[DFT (PBEsol)] WC-type HfS (P-6m2): volume of the unit cell (2 atoms) = 33.27 Å³
[DFT-LDA] InAlSb2 (P-4m2): volume of the unit cell (8 atoms) = 247.5 Å³
[PET-MAD-S 1.6 (machine-learned potential)] WS3 (P-421m) (remark: doubtful): volume of the unit cell (16 atoms) = 533.4 Å³
[r2SCAN meta-GGA] CuAu-ordered InGaSb2: volume of the unit cell = 127.9 Å³, number of formula units Z = 1
[DFT (PBEsol)] Al2GaPN2 (C2): volume of the unit cell (Z = 2) = 136.1 Å³
[r2SCAN+D3(BJ)] NaCaP (F-43m): volume of the unit cell (Z = 4) = 302.2 Å³
[HSE06 hybrid DFT] BaInTaO5 (C2/c): volume of the unit cell (Z = 4) = 503.2 Å³
[r2SCAN meta-GGA] Al2V2Re2O15 (R32): volume of the unit cell (hexagonal axes, Z = 3) = 981.5 Å³
[PET-MAD-S 1.6 (machine-learned potential)] NbW (Cmmm): volume of the unit cell (4 atoms) = 67.69 Å³
[r2SCANh] Lu2BeTiO6 (Pc): volume of the unit cell (Z = 2) = 206.4 Å³, volume per atom = 10.32 Å³
[PET-OMAD-S (machine-learned potential)] ZrTaMoSi6 (P2): volume of the unit cell = 130.6 Å³, number of atoms in the cell = 9, volume per atom = 14.51 Å³
[optB88-vdW] Heusler Ni2NbGa (Fm-3m): volume of the unit cell = 214.4 Å³, number of formula units Z = 4